First-principles data

[r²SCAN] Rb2BaP2O7 (space group R32): cell volume per atom = 18.9 Å³/atom
[r²SCAN] La2AgAu6 (space group P-3m1, trigonal): cell volume per atom = 22.3 Å³/atom
[HSE] Ru2Co2Ni (space group P2/m, monoclinic), under biaxial strain of -1% in the (001) plane (remark: doubtful): cell volume per atom = 12.7 Å³/atom
[r²SCAN] HfMoAl (space group Amm2): cell volume per atom = 17.5 Å³/atom